HSE run on C36H44 (P-1) finished: calculated E_gap = 3.0 eV
r2SCAN shifted to the HSE06 gap run on YAgSnS3 (Pnma) finished: refractive index n along [100] at λ = 589 nm = 3.23, index of refraction along b at a wavelength of 589 nm = 3.13, refractive index for 589 nm light polarised parallel to the c-axis = 3.01